crystal  symmetry  theory  result
PtCo2Ni  P4/mmm  MACE-MPA-0 (machine-learned potential)  unit-cell volume (4 atoms) 49.26 Å³
Cu2HgTiSeTe3  Cm  N12  unit-cell volume 433.4 Å³; number of atoms in the cell 16